DFT results

## LiEuSb (space group Pnma)
PBE results
density: 6.01 g/cm³
energy above competing phases: -82 meV/atom
cohesive energy: 3.04 eV/atom
states at Fermi level: 0.30 per eV per atom

## BaSrSi (space group Pnma)
r2SCAN results
density: 3.87 g/cm³
energy above competing phases: -20 meV/atom
cohesive energy: 3.31 eV/atom

## Sr$_{3}$In$_{4}$Pb (space group Cmcm)
r2SCAN+rVV10 results
density: 6.22 g/cm³
energy above competing phases: 14 meV/atom
cohesive energy: 3.08 eV/atom
states at Fermi level: 0.19 per eV per atom

## Na5InO4 (space group P-42m)
r2SCAN results
density: 3.21 g/cm³
energy above competing phases: 212 meV/atom
cohesive energy: 3.27 eV/atom